Calculated properties

Cu3Pt4Mn (space group I4/mmm, no. 139) was studied in r2SCAN meta-GGA, where its maximum integrated spin magnetization within an atomic sphere equals 3.95 μ_B.